Computed values

Crystal, Method, "λ (r2SCAN, electron doping of 0.05 e/atom)", Logarithmic average phonon frequency ω_log at a doping of 0.05 electrons per atom in r2SCAN [meV], r2SCAN-based critical temperature for superconductivity in anisotropic theory under n-type doping of 0.05 electrons per atom [K], Superconducting critical temperature Tc with 0.05 added electrons per atom in r2SCAN [K]
spinel Rh₂CdO₄, r2SCAN, 0.325, 25.4, 0.2, 0.2